DFT results

Compound & Space group & Functional & Result \\
\hline
Cd3MgTe4 & I-42m, No. 121 & OFR2 & unit cell volume (16 atoms) 541.3 Å³ \\
In2Ga2BSb5 & R3m & PET-OMAD-S (machine-learned potential) & unit cell volume (hexagonal axes, Z = 3) 857.2 Å³; volume per atom 28.57 Å³ \\
In2BaO4 & P6322, No. 182 & DFT (r2SCAN) & volume of the conventional unit cell 269.9 Å³; number of formula units Z 2 \\
Pd3Se4 & C2/m, No. 12 & PET-OMAD-S (machine-learned potential) & unit cell volume 263.3 Å³; number of atoms in the cell 14 \\
cesium carbonate & P21/c, No. 14 & rVV10 & volume of the conventional unit cell 497.0 Å³; number of formula units Z 4 \\
CuPt-ordered In2PAs & - & GFN1-xTB (tight binding) & unit cell volume (hexagonal axes) 326.9 Å³; number of atoms in the cell 12 \\
Fe2MnSi & Fm-3m, No. 225 & DFT (r2SCAN) & volume of the unit cell 170.7 Å³; number of formula units Z 4; volume per atom 10.67 Å³ \\
AuY2Sb4 & P-4m2, No. 115 & r²SCAN+rVV10 & unit cell volume 183.4 Å³; number of formula units Z 1 \\
Li5NCl2 & R-3m & DFT (PBEsol) & unit cell volume (hexagonal axes, Z = 3) 319.2 Å³; volume per atom 13.30 Å³ \\
SnCdAg2TeS2Se & Cm, No. 8 & hybrid DFT (HSE06) & unit cell volume 443.8 Å³; number of formula units Z 2; volume per atom 27.74 Å³ \\
CuCrS3O12 & R-3, No. 148 & DFT (r2SCAN) & volume of the conventional unit cell (hexagonal axes, Z = 6) 1251 Å³ \\
CoFe3Sc2 & P4332, No. 212 & DFT (r2SCAN) & volume of the unit cell (Z = 4) 347.0 Å³ \\